Within r2SCAN meta-GGA, LaMoN3 in C2/c (partner: Cu(001)) is found to have an adhesion work on the Cu(001) surface (r2SCAN meta-GGA) of 0.79 J m-2.